Calculated properties

Li6AuZn (Fm-3m) was studied in a learned potential, quasi-harmonic to first order, at constant pressure, on a structure that the potential relaxed and DFT didn't, where its constant-pressure heat capacity at 300 K from a machine-learning potential equals 185.6 J/(mol K). Within a learned potential, quasi-harmonic to first order, at constant pressure, on a structure that the potential relaxed and DFT didn't, NiGa₅ (I4/mcm) is found to have a constant-pressure heat capacity at 300 K from a machine-learning potential of 147.6 J/(mol K). Ba₂SrSi₃O₉ (P1̄) was studied in a learned potential, quasi-harmonic to first order, at constant pressure, on a structure that the potential relaxed and DFT didn't, where its constant-pressure heat capacity at 300 K from a machine-learning potential equals 262 J/(mol K). Within PET-OMAD, quasi-harmonic to first order, at constant pressure (on a structure that the potential relaxed and DFT didn't), SrS3 (Pc) is found to have a constant-pressure heat capacity at 300 K from a machine-learning potential of 92.4 J/(mol K). BaCo₆Ni₆B₆ (R3̄m) was studied in a learned potential, quasi-harmonic to first order, at constant pressure, on a structure that the potential relaxed and DFT didn't, where its constant-pressure heat capacity at 300 K from a machine-learning potential equals 393 J/(mol K). Within PET-OMAD, quasi-harmonic to first order, at constant pressure (on a structure that the potential relaxed and DFT didn't), NaCuIn₂S₄ (I4̄) is found to have a constant-pressure heat capacity at 300 K from a machine-learning potential of 184.8 J/(mol K). Ni₃Ga₃Si₄ (Im3̄m) was studied in a learned potential, quasi-harmonic to first order, at constant pressure, on a structure that the potential relaxed and DFT didn't, where its constant-pressure heat capacity at 300 K from a machine-learning potential equals 228 J/(mol K). Within a learned potential, quasi-harmonic to first order, at constant pressure, on a structure that the potential relaxed and DFT didn't, La3PdBr3 (I4132) is found to have a constant-pressure heat capacity at 300 K from a machine-learning potential of 172.9 J/(mol K).